First-principles data

Mn2SiO5 (space group Pnnm) by r2SCAN → unit-cell volume 385.3 Å³, number of formula units Z 4
VMnC (space group P21212) by r2SCAN → unit-cell volume (12 atoms) 124.9 Å³, volume per atom 10.41 Å³
RhFeMn₂Si (space group P2₁) by r2SCAN → unit-cell volume 268.8 Å³, number of formula units Z 4
Ga₆PAs₅ (space group P3m1) by r2SCAN → unit-cell volume (12 atoms) 269.8 Å³, volume per atom 22.48 Å³
MgAg₂GeS₄ (space group Aem2) by PBEsol → unit-cell volume 697.0 Å³, number of atoms in the cell 32
PtCa₂O₄ (space group Cmmm) by MACE-MPA-0 (machine-learned potential) → unit-cell volume (Z = 2) 204.4 Å³, volume per atom 14.60 Å³
Al₂GaP₃ (space group Imm2) by PBE → unit-cell volume (Z = 2) 250.4 Å³
CaKSbCl₆ (space group P312) by PET-OMat-S (machine-learned potential) → unit-cell volume (Z = 1) 300.6 Å³, volume per atom 33.41 Å³
cubic trilithium bismuthide by r2SCAN → unit-cell volume (16 atoms) 298.4 Å³
Pb₃GeSe₄ (space group C2/m) by r²SCAN+rVV10 → unit-cell volume 961.7 Å³, number of formula units Z 4
Rb2LiGaF6 (space group P4/mmm) by r2SCAN → unit-cell volume 139.9 Å³, number of formula units Z 1, volume per atom 13.99 Å³
PdNb₂S₆ (space group C2/m) by r²SCAN+rVV10 → unit-cell volume (Z = 2) 361.3 Å³